Computed values

| compound | symmetry | functional | E_f [eV per atom] |
|---|---|---|---|
| MnIr5 | Cm | r²SCAN | -0.12 |